{"compound": "triclinic vanadium iodide (VI3)", "space_group": "P-1", "method": "r²SCAN+U+rVV10", "volume of the conventional unit cell [Å³]": 281.7, "number of atoms in the cell": 8}